Within r²SCAN, FeZr₂S₄ (Cm) is found to have a bulk modulus of 70 GPa.

Within r²SCAN, MgCoGa4 (Pmma) is found to have a bulk modulus of 92 GPa.

Within r²SCAN, LaNiHf₂N₄ (Cmcm) is found to have a mean Bader basin volume (La) of 17.7 Å³, a mean Bader basin volume (Ni) of 9.7 Å³, a mean Bader basin volume (Hf) of 10.7 Å³ and a mean Bader basin volume (N) of 12.8 Å³.

Within r²SCAN, Mn₃AlC₂ (P6₃/mmc) is found to have a largest atomic moment of 2.45 μB, a magnetisation of 0.00 T, a size of the spin polarisation at Fermi level of 0.00 % and a lead of parallel spins over the best other order of -29 meV per magnetic atom.

Ba₃Ga₂(HPO₃)₆ (R3̄) was studied in r²SCAN, where its bulk modulus equals 64 GPa.

Positive charge carriers (holes) in ScSnSe₃ (Cmc2₁) was studied in r2SCAN + spin-orbit coupling (remark: The undoped crystal's own electrons and holes change the coefficient by 10 μV/K or more up to 10²¹ per cm³ at 300 K, up to 10²¹ at 600 K and up to 10²¹ at 900 K, and the second set's often at heavier doping and lower temperature too. Those values, of which some even have their sign reversed, hang on the overlap, and on giving electrons and holes the same relaxation time. r2SCAN can close a real gap. HSE06 gives these bands no gap), where its highest power factor over relaxation time (300 K) equals 0.030 ×10¹⁰ W/(m K² s), its highest power factor over relaxation time (600 K) equals 0.037 ×10¹⁰ W/(m K² s) and its highest power factor over relaxation time (900 K) equals 0.014 ×10¹⁰ W/(m K² s).

Within r²SCAN, KNi2Si (Pmmn) is found to have a density of 3.83 g/cm³, an energy above competing phases of 219 meV/atom, a cohesive energy of 3.88 eV/atom and a states at Fermi level of 0.47 per eV per atom.

Within r²SCAN, Ca₅Al (C2/m) is found to have an electrons per atom (filled shells, Al 3p) of 3.4 and a band centre from the Fermi level (filled shells, Al 3p) of -1.28 eV.